AsBiSSe$_{2}$ (space group R3m) by HSE06 with spin-orbit coupling → HSE06 Rashba fraction of the VBM spin texture 100 %